Computed values

Formula	Space group	Method	Result
hexagonal B$_6$TaWY	#183	GGA-PBE	volume of the unit cell (Z = 1) 88.38 Å³
rhombohedral Ag$_4$Sr$_3$Te	#166	r2SCAN+rVV10	unit cell volume (hexagonal axes) 1386 Å³; number of atoms in the cell 48
tetragonal ordered Sr$_{0.5}$Ca$_{1.5}$Cu	#99	OFR2	unit-cell volume 174.5 Å³; number of atoms in the cell 6
beta-magnesium dichloride	#164	PBE+D3(BJ)	conventional cell volume 66.19 Å³; number of atoms in the cell 3
cubic LaFeO3	Pm-3m	r2SCAN meta-GGA	unit-cell volume 58.95 Å³; number of formula units Z 1
triclinic GeS$_7$V$_2$	#1	r2SCAN+rVV10	unit cell volume 1230 Å³; number of atoms in the cell 60
tetragonal AgAs$_2$In$_3$Te$_2$	#115	OFR2	cell volume (Z = 1) 244.3 Å³
monoclinic Br$_2$Rh$_2$SSe	#8	r2SCAN+rVV10	cell volume (12 atoms) 262.8 Å³; volume per atom 21.90 Å³